Calculated properties

Within HSE06 + SOC, conduction-band electrons in Ag1 Ca1 F6 Sc1 in P4_2nm, no. 102 is found to have a thermoelectric power at 300 K and a carrier density of 1e+18 cm⁻³ of -439 μV/K, a thermoelectric power at 300 K and a carrier density of 1e+19 cm⁻³ of -246 μV/K and a thermoelectric power at 300 K and a carrier density of 1e+20 cm⁻³ of -87 μV/K.
Within DFT (r2SCAN), Cu2 In1 La2 in P4/mbm, no. 127 is found to have an energy of the highest-frequency phonon mode of 20 meV.
Ag1 N1 Te2 in Cmmm, no. 65 was studied in r2SCAN+rVV10, where its energy width ΔE of the hyperbolic window equals 1.51 eV and its average interband contribution to Im(ε) in the 800–2500 nm range equals 18.
HfO2 (011) (Pbca) deposited on Au (111) was studied in r2SCAN+rVV10 (remark: an idealized interface; this method failed its lab check), where its static (relaxed-ion) inverse interfacial capacitance equals 1.1 m²/F and its relaxed-ion EOT penalty equals 0.4 Å.